Simulation summary

| formula | symmetry | theory | result |
|---|---|---|---|
| Li5Cl4Br | #166 | PET-OMat-S (machine-learned potential) | cell volume (hexagonal axes) 533.6 Å³; number of formula units Z 3 |
| FeCoNi2B4 | Pm | PBEsol | unit cell volume (8 atoms) 61.56 Å³ |
| NbScPb2O6 | #123 | r2SCAN | cell volume (Z = 1) 134.9 Å³; volume per atom 13.49 Å³ |
| Rb2FrBr3 | #164 | r2SCAN+rVV10 | unit-cell volume 259.0 Å³; number of atoms in the cell 6; volume per atom 43.16 Å³ |
| ScBaTe3 | #12 | PET-OMAD-S+D3(BJ) (machine-learned potential) | unit cell volume 668.7 Å³; number of atoms in the cell 20 |
| Zn2CaN2 | #164 | SCAN | cell volume V (Z = 1) 60.85 Å³ |
| Pt | #229 | optB88-vdW | volume of the conventional unit cell (2 atoms) 31.89 Å³; volume per atom 15.95 Å³ |
| HgFeLa2O6 | #148 | PET-OMat-S (machine-learned potential) | unit cell volume (hexagonal axes, Z = 3) 421.6 Å³ |